First-principles data

r2SCAN and r2SCAN+rVV10 run on orthorhombic Cs2Sn2O3 (space group #62) finished: electronic permittivity = 3.79, ionic permittivity = 3.81, refractive index = 1.95, birefringence = 0.113, reflectance below the gap = 0.103, electronic polarisability = 21.1 Å³ per formula unit
DFT-r2SCAN run on cubic Laves phase LaIr2 finished: plasma energy = 2.5 eV, root mean square Fermi speed = 0.40 ×10⁶ m/s, coupling weighted logarithmic mean phonon energy = 10 meV, coupling weighted root mean square phonon energy = 12 meV, lambda times mean square phonon energy = 36 meV², phonon energy below which half of lambda lies = 9.7 meV